Within GGA-PBEsol, BaCu2Si2N (I4/mmm) is found to have a minimum optical phonon frequency ω_min at the Γ point (imaginary modes negative) of 100.1 cm⁻¹.
tetragonal Zr2NbGa (No. 123) was studied in r²SCAN, where its worst-axis resistivity scaling figure of merit ρ0 × λ equals 19.3 ×10⁻¹⁶ Ω m².
Within r²SCAN, La3BC3 (Cmcm) is found to have a bulk-to-shear modulus ratio of 2.57, a longitudinal sound velocity of 4.91 km/s, a transverse elastic wave velocity vt of 2.49 km/s, a Debye-averaged speed of sound of 2.79 km/s, a Debye temp. of 314 K and a κ_min of 0.79 W/m·K.
Within r2SCAN+rVV10, orthorhombic Rb2KAlP2 (No. 72) is found to have a hole effective mass along [001] of 0.69 m_e, a mh* (∥ a) of 0.98 m_e and an effective mass of holes in the b direction of 12 m_e.
Within r²SCAN, orthorhombic In2Al3As3P2 (No. 44) (under an applied pressure of 4 GPa) is found to have a minimum optical phonon frequency ω_min at the Γ point (imaginary modes negative) of 52.65 cm⁻¹, a mean clamped-ion dielectric constant of 8.648 and a mean long-wavelength refractive index of 2.941.
The point defect O_P in monoclinic GaAl2P3 (No. 9) (4a (0.38, 0.25, 0.63), allowed μi giving the lowest defect ΔHf) was studied in r2SCAN with HSE06 band edges, where its formation energy at the VBM for charge state +1 equals 1.08 eV and its formation energy at the VBM for charge state -1 equals 4.49 eV.
hexagonal NbSe2 (No. 187) was studied in GFN1-xTB (tight binding), where its average DOS within approximately ±0.4 eV of the Fermi level equals 1.065 states/eV per atom.
triclinic AgSbP2S6 (No. 2) was studied in r2SCAN+rVV10, where its energy above the convex hull equals 0.0 meV/atom, its cohesive energy Ec equals 3.45 eV atom⁻¹, its density ρ equals 3.62 g/cm³ and its spin-orbit-corrected formation energy per atom equals -0.291 eV atom⁻¹.
Fm-3m KCl(100) on P42/mnm SnO2(100) was studied in r2SCAN+rVV10, where its W_sep equals 0.319 J/m2, its minimum interfacial distance equals 2.62 Å and its interface dipole potential step ΔV equals -1.82 eV.
Cu5ZnP (P4/mmm) was studied in G₀W₀@r2SCAN, where its hot-electron lifetime at 2 eV (G0W0) equals 10.6 fs, its inelastic mean free path (IMFP) of 2 eV electrons from G₀W₀ equals 9.5 nm, its inelastic mean free path (IMFP) of 5 eV electrons from G₀W₀ equals 3.18 nm, its quasihole lifetime at 2 eV from one-shot GW equals 12.3 fs and its G0W0 hole inelastic mean free path at 2 eV equals 2.8 nm.
orthorhombic Ga2Al2N3P (No. 35) (+1.5% biaxial strain in (001), no Poisson relaxation) was studied in r²SCAN, where its minimum optical phonon frequency ω_min at the Γ point (imaginary modes negative) equals 154.0 cm⁻¹.
monoclinic FeNbO4 (No. 12) was studied in r2SCAN+U, where its average electron effective mass equals 3.90 m_e.
Mobile electrons in Ruddlesden-Popper Sr2HfO4 (No. 139) was studied in HSE06+SOC, where its maximum PF/τ at 300 K equals 8.7 ×10¹⁰ W/(m K² s), its maximum PF/τ at 600 K equals 20 ×10¹⁰ W/(m K² s) and its maximum PF/τ at 900 K equals 33 ×10¹⁰ W/(m K² s).
Within HSE, the point defect Ru_Zr in monoclinic ZrO2 (No. 14) (remark: further charges may be stable) is found to have an ε(2+/3+) − Ev of 0.01 eV, an Ec − ε(2+/3+) of 5.25 eV, an ε(+/2+) − Ev of 0.45 eV, an Ec − ε(+/2+) of 4.80 eV, an ε(0/+) − Ev of 2.24 eV and an Ec − ε(0/+) of 3.02 eV.
Within r²SCAN, SrInGa2 (Pnma) is found to have an electric field gradient Vzz at Sr of -0.25 ×10²¹ V/m², an asymmetry parameter η of the Sr EFG tensor of 0.14, an unsigned quadrupole coupling constant (QCC) of Sr of 1.82 MHz, a maximum strontium nuclear quadrupole resonance (NQR) frequency of 0.303 MHz, an electric field gradient Vzz at In of 4.49 ×10²¹ V/m² and an asymmetry parameter η of the In EFG tensor of 0.91.
the (010) monoclinic CuInSeS surface (No. 9) (outermost layer Se, subsurface In, from the bulk band edges) was studied in r²SCAN, where its surface ionization potential (IP) equals 5.04 eV.